Compound & Space group & Case & Theory & Remark & Result \\
\hline
Zn$_{2}$SeS & I$\bar{4}$2d & temperature: 300 & Boltzmann equation in PET-MAD, on a structure that the potential relaxed and DFT didn't & - & mean lattice thermal conductivity at 300 K by the Boltzmann equation in a learned potential 19.34 W/(m K); lattice thermal conductivity in its best direction at 300 K by the Boltzmann equation in a learned potential 19.41 W/(m K); lattice thermal conductivity in its worst direction at 300 K by the Boltzmann equation in a learned potential 19.19 W/(m K); ratio of the best direction's lattice thermal conductivity to the worst's at 300 K by the Boltzmann equation in a learned potential 1.01; mean lattice thermal conductivity with one isotope of each element at 300 K by the Boltzmann equation in a learned potential 20.39 W/(m K); mean width of the phonons, as a share of their frequency, at 300 K by the Boltzmann equation in a learned potential 1.30 % \\
Mg$_{4}$NiO$_{5}$ & R$\bar{3}$m & temperature: 300 & Boltzmann equation in PET-OMat, on a structure that the potential relaxed and DFT didn't & without scattering by spins & mean lattice thermal conductivity at 300 K by the Boltzmann equation in a learned potential 19.34 W/(m K); lattice thermal conductivity in its best direction at 300 K by the Boltzmann equation in a learned potential 22.71 W/(m K); lattice thermal conductivity in its worst direction at 300 K by the Boltzmann equation in a learned potential 12.59 W/(m K); ratio of the best direction's lattice thermal conductivity to the worst's at 300 K by the Boltzmann equation in a learned potential 1.80; mean lattice thermal conductivity with one isotope of each element at 300 K by the Boltzmann equation in a learned potential 20.73 W/(m K); lattice thermal conductivity along a at 300 K by the Boltzmann equation in a learned potential 22.71 W/(m K) \\
Mg$_{13}$HgSi$_{7}$ & R3 & temperature: 300 & Boltzmann equation in PET-MAD, on a structure that the potential relaxed and DFT didn't & - & mean lattice thermal conductivity at 300 K by the Boltzmann equation in a learned potential 1.95 W/(m K); lattice thermal conductivity in its best direction at 300 K by the Boltzmann equation in a learned potential 2.31 W/(m K); lattice thermal conductivity in its worst direction at 300 K by the Boltzmann equation in a learned potential 1.78 W/(m K); ratio of the best direction's lattice thermal conductivity to the worst's at 300 K by the Boltzmann equation in a learned potential 1.30; mean lattice thermal conductivity with one isotope of each element at 300 K by the Boltzmann equation in a learned potential 2.00 W/(m K); mean width of the phonons, as a share of their frequency, at 300 K by the Boltzmann equation in a learned potential 2.10 % \\
MgGa2GeN4 & I-4 & temperature: 300 & Boltzmann equation in PET-MAD, on a structure that the potential relaxed and DFT didn't & - & mean lattice thermal conductivity at 300 K by the Boltzmann equation in a learned potential 83.43 W/(m K); lattice thermal conductivity in its best direction at 300 K by the Boltzmann equation in a learned potential 83.71 W/(m K); lattice thermal conductivity in its worst direction at 300 K by the Boltzmann equation in a learned potential 82.86 W/(m K); ratio of the best direction's lattice thermal conductivity to the worst's at 300 K by the Boltzmann equation in a learned potential 1.01; mean lattice thermal conductivity with one isotope of each element at 300 K by the Boltzmann equation in a learned potential 91.22 W/(m K); mean width of the phonons, as a share of their frequency, at 300 K by the Boltzmann equation in a learned potential 0.38 % \\